At the a fit to the RPA's screening (on r²SCAN's bands) level, Ba2SrCa2(BO3)3Cl in C2221 shows a reciprocal screening length of 1.37 Å⁻¹.

At the a fit to the RPA's screening (on r²SCAN's bands) level, trigonal Al1 La1 N2 in P3121, #152 shows a reciprocal screening length of 1.36 Å⁻¹.

According to a fit to the RPA's screening (on r²SCAN's bands), zinc-blende beryllium selenide has a reciprocal screening length of 1.26 Å⁻¹.